| Crystal | Symmetry | Method | Remark | Magnetic moment per formula unit [μB] |
|---|---|---|---|---|
| InSiPS | Pmn21 | r²SCAN+rVV10 | - | 0.00 |
| Al10As4S9 | P63 | r²SCAN+rVV10 | - | 0.00 |
| NiMgGeO4 | Imma | r²SCAN+U | - | 0.00 |
| Nb2Mn | I4/mcm | r²SCAN+rVV10 | - | 1.46 |
| TcIrPt | Cmcm | GGA-PBEsol | - | 0.00 |
| RuNdGeF | P4/nmm | r2SCAN meta-GGA | 4f moments left out | 0.00 |
| VHfLi2O4 | P4/mmm | GGA-PBEsol | another spin order may be lower | 1.84 |
| Sc3Ge2 | P4/mbm | r2SCAN meta-GGA | the magnetic order is undecided | 0.22 |
| ScV2O6 | C2/m | HSE06 hybrid DFT | - | 1.00 |
| MnMg2Br6 | R-3 | vdW-DF-C09 | another spin order may be lower | 5.00 |
| layered double perovskite MnCs4Sb2Cl12 | - | r²SCAN+U+rVV10 | - | 0.00 |
| U2CaO2Cl10 | P-1 | r²SCAN+rVV10 | - | 0.00 |
| L12 Fe3Pt | Pm-3m | vdW-DF3-opt2 | - | 8.34 |
| Y4N2Te3 | C2/m | r2SCAN meta-GGA | - | 0.00 |
| CoNi3O4 | I4/mmm | HSE06 hybrid DFT | - | 0.00 |
| Y2CoCu | P4/mmm | HSE06 hybrid DFT | not the ground state | 1.37 |
| InRh2Fe | Fm-3m | r2SCAN meta-GGA | - | 4.46 |
| InVLu | Fmm2 | SCAN | - | 0.00 |
| V2Be2O7 | C2/c | r²SCAN+rVV10 | - | 0.00 |
| TiNa2O3 | Cmc21 | r2SCAN meta-GGA | - | 0.00 |
| CuPd2Mn | Fm-3m | PBE+D2 | - | 4.48 |
| MgHfN2 | I41/amd | rev-vdW-DF2 | - | 0.00 |
| Ta12KN16 | P-3m1 | r2SCAN meta-GGA | - | 0.00 |
| InSc2Se4 | Cmcm | r²SCAN+rVV10 | - | 0.00 |
| CClF3 | Cmc21 | rev-vdW-DF2 | - | 0.00 |
| MnSbSe2Br | Pnma | HISS | not the ground state | 5.0 |
| NaBiSe2O8 | C2/m | HSE06 hybrid DFT | - | 0.00 |
| Zn2Pd3Ba | P6/mmm | r2SCAN meta-GGA | - | 0.00 |
| Al3Ir4ZrCa | P4/mmm | r2SCAN meta-GGA | - | 0.00 |
| MnZn2As2O9 | I4cm | r2SCAN meta-GGA | another spin order may be lower | 3.00 |
| InPO4·H2O | P-1 | r2SCAN meta-GGA | - | 0.00 |
| CsCl-type AlFe | - | revPBE | in its own antiferromagnetic order | 0.00 |